Calculated properties

| compound | symmetry | case | functional | remark | result |
|---|---|---|---|---|---|
| B2AsP | I-42d | holes | HSE06+SOC | - | Seebeck coefficient at 600 K (doping 1e+18 per cm³) 580 μV/K; Seebeck coefficient at 600 K (doping 1e+19 per cm³) 384 μV/K; Seebeck coefficient at 600 K (doping 1e+20 per cm³) 202 μV/K; Seebeck coefficient at 600 K (doping 1e+21 per cm³) 69 μV/K |
| AsRuTe | P2₁/c, monoclinic | n-type conduction | r2SCAN+SOC | The undoped crystal's own electrons and holes change the coefficient by 10 μV/K or more up to 10¹⁸ per cm³ at 900 K, and the second set's often at heavier doping and lower temperature too. Those values hang on the gap, and on giving electrons and holes the same relaxation time. r2SCAN usually makes a gap too narrow. HSE06 gives these bands a gap of 1.60 eV | Seebeck coefficient at 600 K (doping 1e+18 per cm³) -666 μV/K; Seebeck coefficient at 600 K (doping 1e+19 per cm³) -468 μV/K; Seebeck coefficient at 600 K (doping 1e+20 per cm³) -278 μV/K; Seebeck coefficient at 600 K (doping 1e+21 per cm³) -114 μV/K |
| NdRuAsO | P4/nmm | holes | r2SCAN+SOC | The undoped crystal's own electrons and holes change the coefficient by 10 μV/K or more up to 10²¹ per cm³ at 300 K, up to 10²¹ at 600 K and up to 10²¹ at 900 K, and the second set's often at heavier doping and lower temperature too. Those values hang on the overlap, and on giving electrons and holes the same relaxation time. r2SCAN can close a real gap. In the DFT code and without spin-orbit coupling, HSE06 gives these bands no gap | Seebeck coefficient at 600 K (doping 1e+18 per cm³) 4 μV/K; Seebeck coefficient at 600 K (doping 1e+19 per cm³) 4 μV/K; Seebeck coefficient at 600 K (doping 1e+20 per cm³) 4 μV/K; Seebeck coefficient at 600 K (doping 1e+21 per cm³) 2 μV/K |
| CO₈Rb₃V | Cm, monoclinic | n-type conduction | HSE06+SOC | The electrons are so heavy that they may hop rather than move in bands, which the calculation assumes | Seebeck coefficient at 600 K (doping 1e+18 per cm³) -760 μV/K; Seebeck coefficient at 600 K (doping 1e+19 per cm³) -562 μV/K; Seebeck coefficient at 600 K (doping 1e+20 per cm³) -363 μV/K; Seebeck coefficient at 600 K (doping 1e+21 per cm³) -160 μV/K |
| tungsten dinitride (WN₂) | Fd-3m, cubic | hole carriers | r2SCAN+SOC | The undoped crystal's own electrons and holes change the coefficient by 10 μV/K or more up to 10¹⁸ per cm³ at 900 K, and the second set's often at heavier doping and lower temperature too. Those values hang on the gap, and on giving electrons and holes the same relaxation time. r2SCAN usually makes a gap too narrow. HSE06 gives these bands a gap of 1.36 eV | Seebeck coefficient at 600 K (doping 1e+18 per cm³) 691 μV/K; Seebeck coefficient at 600 K (doping 1e+19 per cm³) 493 μV/K; Seebeck coefficient at 600 K (doping 1e+20 per cm³) 295 μV/K; Seebeck coefficient at 600 K (doping 1e+21 per cm³) 103 μV/K |
| Cd₂H₂O₆S | C2/c, monoclinic | hole carriers | HSE06+SOC | - | Seebeck coefficient at 600 K (doping 1e+18 per cm³) 718 μV/K; Seebeck coefficient at 600 K (doping 1e+19 per cm³) 520 μV/K; Seebeck coefficient at 600 K (doping 1e+20 per cm³) 324 μV/K; Seebeck coefficient at 600 K (doping 1e+21 per cm³) 145 μV/K |
| RbS₂Sb | P-1, triclinic | n-type conduction | r2SCAN+SOC | - | Seebeck coefficient at 600 K (doping 1e+18 per cm³) -692 μV/K; Seebeck coefficient at 600 K (doping 1e+19 per cm³) -494 μV/K; Seebeck coefficient at 600 K (doping 1e+20 per cm³) -297 μV/K; Seebeck coefficient at 600 K (doping 1e+21 per cm³) -111 μV/K |
| BaN₂Ti | P4/nmm, tetragonal | n-type conduction | r2SCAN+SOC | The undoped crystal's own electrons and holes change the coefficient by 10 μV/K or more up to 10¹⁸ per cm³ at 900 K, and the second set's often at heavier doping and lower temperature too. Those values hang on the gap, and on giving electrons and holes the same relaxation time. r2SCAN usually makes a gap too narrow. HSE06 gives these bands a gap of 1.74 eV | Seebeck coefficient at 600 K (doping 1e+18 per cm³) -518 μV/K; Seebeck coefficient at 600 K (doping 1e+19 per cm³) -320 μV/K; Seebeck coefficient at 600 K (doping 1e+20 per cm³) -127 μV/K |
| monoclinic arsenic selenide | - | n-type conduction | r2SCAN+SOC | - | Seebeck coefficient at 600 K (doping 1e+18 per cm³) -689 μV/K; Seebeck coefficient at 600 K (doping 1e+19 per cm³) -491 μV/K; Seebeck coefficient at 600 K (doping 1e+20 per cm³) -294 μV/K; Seebeck coefficient at 600 K (doping 1e+21 per cm³) -105 μV/K |
| SSeSr₂ | R-3m, rhombohedral | hole carriers | r2SCAN+SOC | - | Seebeck coefficient at 600 K (doping 1e+18 per cm³) 610 μV/K; Seebeck coefficient at 600 K (doping 1e+19 per cm³) 414 μV/K; Seebeck coefficient at 600 K (doping 1e+20 per cm³) 230 μV/K; Seebeck coefficient at 600 K (doping 1e+21 per cm³) 95 μV/K |
| double perovskite AlCa₂NbO₆ | - | hole carriers | r2SCAN+SOC | - | Seebeck coefficient at 600 K (doping 1e+18 per cm³) 861 μV/K; Seebeck coefficient at 600 K (doping 1e+19 per cm³) 663 μV/K; Seebeck coefficient at 600 K (doping 1e+20 per cm³) 465 μV/K; Seebeck coefficient at 600 K (doping 1e+21 per cm³) 268 μV/K |
| Be₂CuGaSe₄ | I-42m, tetragonal | hole carriers | r2SCAN+SOC | - | Seebeck coefficient at 600 K (doping 1e+18 per cm³) 657 μV/K; Seebeck coefficient at 600 K (doping 1e+19 per cm³) 461 μV/K; Seebeck coefficient at 600 K (doping 1e+20 per cm³) 275 μV/K; Seebeck coefficient at 600 K (doping 1e+21 per cm³) 131 μV/K |
| In₄S₃ | Pnnm, orthorhombic | hole carriers | HSE06+SOC | - | Seebeck coefficient at 600 K (doping 1e+18 per cm³) 521 μV/K; Seebeck coefficient at 600 K (doping 1e+19 per cm³) 327 μV/K; Seebeck coefficient at 600 K (doping 1e+20 per cm³) 162 μV/K; Seebeck coefficient at 600 K (doping 1e+21 per cm³) 44 μV/K |
| Ba₂SeTe | Pmmn, orthorhombic | n-type conduction | r2SCAN+SOC | - | Seebeck coefficient at 600 K (doping 1e+18 per cm³) -584 μV/K; Seebeck coefficient at 600 K (doping 1e+19 per cm³) -386 μV/K; Seebeck coefficient at 600 K (doping 1e+20 per cm³) -198 μV/K; Seebeck coefficient at 600 K (doping 1e+21 per cm³) -61 μV/K |
| Ag₂SrTe₂ | P-3m1, trigonal | hole carriers | HSE06+SOC | - | Seebeck coefficient at 600 K (doping 1e+18 per cm³) 524 μV/K; Seebeck coefficient at 600 K (doping 1e+19 per cm³) 333 μV/K; Seebeck coefficient at 600 K (doping 1e+20 per cm³) 170 μV/K; Seebeck coefficient at 600 K (doping 1e+21 per cm³) 54 μV/K |
| LaBiOS2 | P4/nmm | electrons | r2SCAN+SOC | The undoped crystal's own electrons and holes change the coefficient by 10 μV/K or more up to 10¹⁸ per cm³ at 600 K and up to 10¹⁹ at 900 K, and the second set's often at heavier doping and lower temperature too. Those values hang on the gap, and on giving electrons and holes the same relaxation time. r2SCAN usually makes a gap too narrow. HSE06 gives these bands a gap of 0.68 eV | Seebeck coefficient at 600 K (doping 1e+18 per cm³) -349 μV/K; Seebeck coefficient at 600 K (doping 1e+19 per cm³) -331 μV/K; Seebeck coefficient at 600 K (doping 1e+20 per cm³) -141 μV/K; Seebeck coefficient at 600 K (doping 1e+21 per cm³) -38 μV/K |
| BiSbTe₃ | P2₁/m, monoclinic | n-type conduction | r2SCAN+SOC | The undoped crystal's own electrons and holes change the coefficient by 10 μV/K or more up to 10¹⁸ per cm³ at 300 K, up to 10¹⁹ at 600 K and up to 10²⁰ at 900 K, and the second set's often at heavier doping and lower temperature too. Those values hang on the gap, and on giving electrons and holes the same relaxation time. r2SCAN usually makes a gap too narrow. HSE06 gives these bands a gap of 0.33 eV | Seebeck coefficient at 600 K (doping 1e+18 per cm³) -48 μV/K; Seebeck coefficient at 600 K (doping 1e+19 per cm³) -129 μV/K; Seebeck coefficient at 600 K (doping 1e+20 per cm³) -169 μV/K; Seebeck coefficient at 600 K (doping 1e+21 per cm³) -43 μV/K |
| AgGeLa₃S₇ | P6₃, hexagonal | n-type conduction | HSE06+SOC | - | Seebeck coefficient at 600 K (doping 1e+18 per cm³) -613 μV/K; Seebeck coefficient at 600 K (doping 1e+19 per cm³) -415 μV/K; Seebeck coefficient at 600 K (doping 1e+20 per cm³) -219 μV/K; Seebeck coefficient at 600 K (doping 1e+21 per cm³) -51 μV/K |
| lithium cesium sulfate (CsLiSO₄) | Pnma, orthorhombic | n-type conduction | HSE06+SOC | - | Seebeck coefficient at 600 K (doping 1e+18 per cm³) -495 μV/K; Seebeck coefficient at 600 K (doping 1e+19 per cm³) -299 μV/K; Seebeck coefficient at 600 K (doping 1e+20 per cm³) -126 μV/K |
| SnSrZn | P6₃/mmc, hexagonal | hole carriers | r2SCAN+SOC | The undoped crystal's own electrons and holes change the coefficient by 10 μV/K or more up to 10²⁰ per cm³ at 300 K, up to 10²⁰ at 600 K and up to 10²⁰ at 900 K, and the second set's often at heavier doping and lower temperature too. Those values, of which some even have their sign reversed, hang on the overlap, and on giving electrons and holes the same relaxation time. r2SCAN can close a real gap. HSE06 gives these bands no gap | Seebeck coefficient at 600 K (doping 1e+18 per cm³) -22 μV/K; Seebeck coefficient at 600 K (doping 1e+19 per cm³) -20 μV/K; Seebeck coefficient at 600 K (doping 1e+21 per cm³) 28 μV/K |
| AgGaOS | P2₁/c, monoclinic | n-type conduction | r2SCAN+SOC | - | Seebeck coefficient at 600 K (doping 1e+18 per cm³) -439 μV/K; Seebeck coefficient at 600 K (doping 1e+19 per cm³) -246 μV/K; Seebeck coefficient at 600 K (doping 1e+20 per cm³) -88 μV/K |
| MoCoB | Pnma | electrons | r2SCAN+SOC | The undoped crystal's own electrons and holes change the coefficient by 10 μV/K or more up to 10²¹ per cm³ at 300 K, up to 10²¹ at 600 K and up to 10²¹ at 900 K, and the second set's often at heavier doping and lower temperature too. Those values, of which some even have their sign reversed, hang on the overlap, and on giving electrons and holes the same relaxation time. r2SCAN can close a real gap. HSE06 gives these bands no gap | Seebeck coefficient at 600 K (doping 1e+18 per cm³) 7 μV/K; Seebeck coefficient at 600 K (doping 1e+19 per cm³) 7 μV/K; Seebeck coefficient at 600 K (doping 1e+20 per cm³) 6 μV/K; Seebeck coefficient at 600 K (doping 1e+21 per cm³) -8 μV/K |
| Hf(SeO3)2 | P21/c | holes | r2SCAN+SOC | - | Seebeck coefficient at 600 K (doping 1e+18 per cm³) 804 μV/K; Seebeck coefficient at 600 K (doping 1e+19 per cm³) 605 μV/K; Seebeck coefficient at 600 K (doping 1e+20 per cm³) 408 μV/K; Seebeck coefficient at 600 K (doping 1e+21 per cm³) 219 μV/K |
| Sr3Bi2 | R-3 | electrons | HSE06+SOC | - | Seebeck coefficient at 600 K (doping 1e+18 per cm³) 8 μV/K; Seebeck coefficient at 600 K (doping 1e+19 per cm³) -203 μV/K; Seebeck coefficient at 600 K (doping 1e+20 per cm³) -101 μV/K; Seebeck coefficient at 600 K (doping 1e+21 per cm³) -42 μV/K |
| GeK₂Se₃ | P-1, triclinic | n-type conduction | r2SCAN+SOC | - | Seebeck coefficient at 600 K (doping 1e+18 per cm³) -658 μV/K; Seebeck coefficient at 600 K (doping 1e+19 per cm³) -460 μV/K; Seebeck coefficient at 600 K (doping 1e+20 per cm³) -264 μV/K; Seebeck coefficient at 600 K (doping 1e+21 per cm³) -86 μV/K |
| lanthanum niobate (LaNbO₄) | P2/c, monoclinic | n-type conduction | r2SCAN+SOC | - | Seebeck coefficient at 600 K (doping 1e+18 per cm³) -736 μV/K; Seebeck coefficient at 600 K (doping 1e+19 per cm³) -538 μV/K; Seebeck coefficient at 600 K (doping 1e+20 per cm³) -341 μV/K; Seebeck coefficient at 600 K (doping 1e+21 per cm³) -160 μV/K |
| Sr4HfTi3O12 | Cmmm | holes | r2SCAN+SOC | - | Seebeck coefficient at 600 K (doping 1e+18 per cm³) 804 μV/K; Seebeck coefficient at 600 K (doping 1e+19 per cm³) 606 μV/K; Seebeck coefficient at 600 K (doping 1e+20 per cm³) 408 μV/K; Seebeck coefficient at 600 K (doping 1e+21 per cm³) 214 μV/K |
| B4C | Cm | electrons | r2SCAN+SOC | - | Seebeck coefficient at 600 K (doping 1e+18 per cm³) -696 μV/K; Seebeck coefficient at 600 K (doping 1e+19 per cm³) -498 μV/K; Seebeck coefficient at 600 K (doping 1e+20 per cm³) -303 μV/K; Seebeck coefficient at 600 K (doping 1e+21 per cm³) -132 μV/K |
| BiIrP | P2₁/c, monoclinic | n-type conduction | HSE06+SOC | - | Seebeck coefficient at 600 K (doping 1e+18 per cm³) -146 μV/K; Seebeck coefficient at 600 K (doping 1e+19 per cm³) -344 μV/K; Seebeck coefficient at 600 K (doping 1e+20 per cm³) -172 μV/K; Seebeck coefficient at 600 K (doping 1e+21 per cm³) -74 μV/K |
| Cd₂Sb₂Yb | P-3m1, trigonal | n-type conduction | r2SCAN+SOC | The undoped crystal's own electrons and holes change the coefficient by 10 μV/K or more up to 10²⁰ per cm³ at 300 K, up to 10²⁰ at 600 K and up to 10²¹ at 900 K, and the second set's often at heavier doping and lower temperature too. Those values hang on the overlap, and on giving electrons and holes the same relaxation time. r2SCAN can close a real gap | Seebeck coefficient at 600 K (doping 1e+18 per cm³) -69 μV/K; Seebeck coefficient at 600 K (doping 1e+19 per cm³) -69 μV/K; Seebeck coefficient at 600 K (doping 1e+20 per cm³) -68 μV/K; Seebeck coefficient at 600 K (doping 1e+21 per cm³) -55 μV/K |
| Ag₃S₃SeV | R3m, rhombohedral | n-type conduction | r2SCAN+SOC | The undoped crystal's own electrons and holes change the coefficient by 10 μV/K or more up to 10¹⁸ per cm³ at 600 K and up to 10²⁰ at 900 K, and the second set's often at heavier doping and lower temperature too. Those values, of which some even have their sign reversed, hang on the gap, and on giving electrons and holes the same relaxation time. r2SCAN usually makes a gap too narrow. HSE06 gives these bands a gap of 1.67 eV; The electrons are so heavy that they may hop rather than move in bands, which the calculation assumes | Seebeck coefficient at 600 K (doping 1e+18 per cm³) -449 μV/K; Seebeck coefficient at 600 K (doping 1e+19 per cm³) -656 μV/K; Seebeck coefficient at 600 K (doping 1e+20 per cm³) -464 μV/K; Seebeck coefficient at 600 K (doping 1e+21 per cm³) -262 μV/K |
| AlCl3 | C2/m | holes | HSE06+SOC | - | Seebeck coefficient at 600 K (doping 1e+18 per cm³) 769 μV/K; Seebeck coefficient at 600 K (doping 1e+19 per cm³) 571 μV/K; Seebeck coefficient at 600 K (doping 1e+20 per cm³) 376 μV/K; Seebeck coefficient at 600 K (doping 1e+21 per cm³) 199 μV/K |